DFT results

- a-Ge–Sb–Te–Se (24 at.% Ge, 43 at.% Sb, 7 at.% Te and 26 at.% Se): r2SCAN with HSE06's shift (remark: a learned potential made the glass) n at 1550 nm 4.636
- amorphous As30Se61Te9: r2SCAN with HSE06's shift (remark: a learned potential made the glass) n at 1550 nm 3.036
- amorphous Sb31Te45Se24: r2SCAN with HSE06's shift (remark: a learned potential made the glass) n at 1550 nm 4.451
- amorphous Si35Ge31Se34: r2SCAN with HSE06's shift (remark: a learned potential made the glass) n at 1550 nm 3.348
- a-Si–As–Se (15 at.% Si, 6 at.% As and 79 at.% Se): r2SCAN with HSE06's shift (remark: a learned potential made the glass) n at 1550 nm 2.408
- a-As–Te (44 at.% As and 56 at.% Te): r2SCAN with HSE06's shift (remark: a learned potential made the glass) n at 1550 nm 4.513
- a-Ge–Te–Se–S (22 at.% Ge, 56 at.% Te, 11 at.% Se and 11 at.% S): r2SCAN with HSE06's shift (remark: a learned potential made the glass) n at 1550 nm 3.748
- a-Ag–Se (5 at.% Ag and 95 at.% Se): r2SCAN with HSE06's shift (remark: a learned potential made the glass) n at 1550 nm 3.052
- amorphous Ge50S45Se5: r2SCAN with HSE06's shift (remark: a learned potential made the glass) n at 1550 nm 3.225